{"formula": "Cd2HgTe3", "sg": "I-4m2", "xc": "r2SCAN", "cell volume V (Z = 2) [Å³]": 424.6}
{"formula": "MgHfN2", "sg": "I41/amd", "xc": "r2SCAN", "cell volume V (16 atoms) [Å³]": 178.4}